First-principles data

According to GGA-PBEsol, FeB-type YPt [Pnma] has a volume of the conventional unit cell (8 atoms) of 171.4 Å³.
At the r²SCAN+rVV10 level, Zr₆TlAl₆C₉Sb₂ [P3̄m1] shows a cell volume V (24 atoms) of 351.4 Å³.
According to EAM (force field), Au3Cu [Pm-3m] has a unit cell volume of 62.84 Å³ and a number of atoms in the cell of 4.
At the r²SCAN level, Au₃Bi [Pmmn] shows a volume of the conventional unit cell (8 atoms) of 168.2 Å³.
At the DFT-LDA level, Cu₂Si [Immm] shows a volume of the conventional unit cell (6 atoms) of 69.57 Å³ and a volume per atom of 11.60 Å³.
According to HISS, ZnGaAlO4 [I-4] has a cell volume V (14 atoms) of 172.4 Å³.
According to MS-PBEl, Ga2AlN3 [P3m1] has a unit cell volume of 67.03 Å³ and a number of formula units Z of 1.
At the r²SCAN level, La₂CrN₃ [C2/c] shows a cell volume V of 732.0 Å³, a number of formula units Z of 8 and a volume per atom of 15.25 Å³.
At the r²SCAN0 level, LaAlF₆ [R3̄m] shows a unit cell volume (hexagonal axes, Z = 3) of 272.2 Å³.
According to GGA-PBEsol, GeZrO₄ [P4̄m2] has a cell volume V of 62.90 Å³, a number of formula units Z of 1 and a volume per atom of 10.48 Å³.
According to r²SCAN, Ti₃Rh₂Zn₃ [P6̄2m] has a unit cell volume (8 atoms) of 123.2 Å³.
According to r²SCAN, ordered Sn₀.₃₇₅Ge₀.₆₂₅ [P3̄] has a volume of the conventional unit cell of 2183 Å³, a number of atoms in the cell of 80 and a volume per atom of 27.29 Å³.